Calculated properties

crystal	symmetry	functional	r2SCAN E_ads(NH3, molecular) [eV]
tetragonal In4Ba (112) surface	I4/mmm	r²SCAN	-0.67